Crystal & Symmetry & System & Theory & Remark & Result \\
\hline
RbSnIO6 & P6322 & holes & HSE06 + SOC & The holes are so heavy that they may hop rather than move in bands, which the calculation assumes & thermopower S with 1e+18 carriers/cm³ at 900 K 848 uV/K; thermopower S with 1e+19 carriers/cm³ at 900 K 649 uV/K; thermopower S with 1e+20 carriers/cm³ at 900 K 451 uV/K; thermopower S with 1e+21 carriers/cm³ at 900 K 253 uV/K \\
Mn$_5$Ga$_3$ & I4/mcm & - & r2SCAN & - & net spin moment 2.25 Bohr magnetons per atom \\